Simulation summary

## Rb4SnO4 (P-1), holes
r2SCAN + spin-orbit coupling results
remark: The holes are so heavy that they may hop rather than move in bands, which the calculation assumes
S (600 K, doping 1e+18 cm⁻³): 784 uV/K
S (600 K, doping 1e+19 cm⁻³): 585 uV/K
S (600 K, doping 1e+20 cm⁻³): 387 uV/K
S (600 K, doping 1e+21 cm⁻³): 191 uV/K

## SrLi2Y3S6 (C2/m)
HSE06 results
frequency of the lowest Γ-point optical mode (negative values denote imaginary frequencies): 67.15 cm⁻¹

## CdPbCu4O6 (Pmm2)
PBEsol results
heat of formation: -0.71 eV per atom

## SrAg2Ga6 (Immm)
r2SCAN results
shortest Ga–Ga bond length: 2.50 Å
shortest Ag–Ga bond length: 2.62 Å
shortest Sr–Ga bond length: 3.24 Å

## barium hexafluorosilicate (Fm-3m), +3% (001) biaxial strain
r2SCAN+D3(BJ) results
frequency of the lowest Γ-point optical mode (negative values denote imaginary frequencies): 28.01 cm⁻¹
direction-averaged optical dielectric constant: 1.719
long-wavelength refractive index n∞ averaged over polarisation directions: 1.311
birefringence Δn (ne − no): 0.006

## Y2PoO2 (I4/mmm)
HSE06 results
calculated band gap Eg: 1.22 eV

## LaRu2AlC (Cmcm)
r2SCAN results
DOS at the Fermi level: 0.80 per eV per atom

## Eu2TeBr2 (R-3m)
r2SCAN+rVV10 results
cell volume per atom: 35.1 Å^3/atom

## Mn2ZnN (R3m)
r2SCAN results
shortest Mn–N bond length: 2.03 Å
shortest Mn–Zn bond length: 2.71 Å

## CaZr2Zn6 (P6/mmm)
r2SCAN results
shear elastic modulus: 57.5 GPa
Young's modulus E: 142 GPa
negative ratio of transverse to axial strain: 0.23
volumetric mass density: 6.34 g cm⁻³
bulk modulus: 87.3 GPa
universal anisotropy: 0.29

## Ba2ZnRuO6 (Fm-3m)
r2SCAN results
Curie temperature: 121 K
MFA critical temperature Tc: 160 K
TCW: 160 K
magnon bandwidth W: 60 meV

## Cd2(BO3)(OH)·H2O (P1)
r2SCAN shifted to the HSE06 gap results
direct absorption onset at α = 1 μm⁻¹: 4.29 eV
calculated E_onset − Eg: 0.72 eV
direct absorption onset at α = 10 μm⁻¹: 5.64 eV
direct optical absorption coefficient α at λ = 589 nm: 0.00 per μm
ideal PCE at 0.5 μm absorber thickness (direct transitions only): 0.0 %

## tantalum(110)/SrO-terminated cubic perovskite-type strontium titanate (001)
r2SCAN+rVV10 results
remark: the interface didn't stay intact; this method failed a lab check: a work of adhesion's change between two substrates
interfacial cleavage energy: 1.46 J/m^2
work of adhesion (limited to the metal's work of cohesion): 1.46 J/m^2
Young contact angle θY: 119 °

## Pd4Cu (I4/mmm)
r2SCAN results
ε1 at 633 nm: -14
imaginary part of the dielectric constant at a wavelength of 633 nm: 18

## Heusler Pd2TiSn (Fm-3m), (111) surface, ending in half a plane of Sn over Pd
r2SCAN results
work function: 4.77 eV

## NiNb2F12 (R-3)
r2SCAN+U+rVV10 results
cell volume per atom: 12.9 Å^3/atom

## amorphous Al77Si23 oxynitride with 50% N
r2SCAN+rVV10 results
remark: a learned potential made the glass
glass-limit thermal conductivity at 300 K from Cahill's formula: 1.5 W/(m·K)
Cahill-Pohl lower limit to the thermal conductivity at high T: 2.2 W/(m·K)
compressional wave velocity: 8.95 km/s
vT: 5.09 km/s

## C14H14N4O4 (P-1)
HSE06 results
calculated band gap Eg: 3.14 eV

## Al2HfO5 (C2/c)
r2SCAN results
direction-averaged hole mass mh (harmonic mean): 1.287 m_0

## C10H10Cl6IN2P (C2/m)
HSE06+D3(BJ) results
calculated lowest direct band-gap energy E_dir: 3.278 eV

## Ag2CdSnTe4 (I-4)
r2SCAN+rVV10 results
calculated band gap Eg: 0.32 eV

## orthorhombic perovskite praseodymium indate, missing In atom (V_In)
r2SCAN with HSE06 band edges results
remark: further charges may be stable
no-phonon line energy for electron trapping by the defect in charge state +1: 2.90 eV
reorganisation energy λ for electron capture by a centre of charge +1: 2.84 eV

## Ba8Se3S4 (C2/m)
r2SCAN+rVV10 results
DOS at the Fermi level: 0.35 per eV per atom

## Nb3B2 (P4/mbm), (310) slab
r2SCAN results
work function: 4.10 eV
experiment: Nb3B2 (P4/mbm): work function = 3.37 eV (298 K)

## Ba2CaAl2P4 (C2/m), T = 300 K
r2SCAN+rVV10 results
size of cubic forces relative to harmonic forces in per cent for classical thermal motion: 18
percentage share of four-phonon interactions in the scattering of heat-conducting phonons: 6
percentage contribution of tunneling to thermal conductivity: 3

## Mg2HfO4 (C2/m), native Hf interstitial (Hf_i)
DD-RSH-CAM results
(4+/3+) level relative to the valence band maximum: 5.10 eV
(4+/3+) level's depth below the conduction band minimum: 2.34 eV
(3+/2+) level relative to the valence band maximum: 6.01 eV
(3+/2+) level's depth below the conduction band minimum: 1.43 eV

## BaSrZn2O2Te2 (P3m1), electrons
r2SCAN + spin-orbit coupling results
S (300 K, doping 1e+18 cm⁻³): -304 uV/K
S (300 K, doping 1e+19 cm⁻³): -129 uV/K
S (300 K, doping 1e+20 cm⁻³): -66 uV/K
S (300 K, doping 1e+21 cm⁻³): -44 uV/K

## MgPd2PtO6 (Cmmm), Al at the Mg position (Al_Mg)
r2SCAN with HSE06 band edges results
(+/0) level relative to the valence band maximum: 0.47 eV
donor ionization energy (+/0): 0.02 eV

## Cu2ZnSiTeS3 (Cm), F on S's site, site 2a at 0.86 0 0.71, in the growth that favours it most
r2SCAN with HSE06 band edges results
formation energy (charge +1, Fermi level at VBM): 0.70 eV
formation energy (charge -1, Fermi level at VBM): 2.99 eV

## RbPu3Br8 (Pm-3m)
r2SCAN+rVV10 results
cell volume per atom: 32.6 Å^3/atom

## PbUZrO6 (P-31c)
HSE06 results
calculated band gap Eg: 3.07 eV

## LaYRhPt (Amm2)
r2SCAN results
EFG tensor eigenvalue Vzz for Rh: -7.09 ×10²¹ V/m²
ηQ(Rh): 0.65